First-principles data

| compound | symmetry | method | refractive indices for light polarised (across c) | refractive indices for light polarised (along c) |
|---|---|---|---|---|
| MgInGaTe4 | I-4 | r2SCAN and r2SCAN+rVV10 | 2.775 | 2.807 |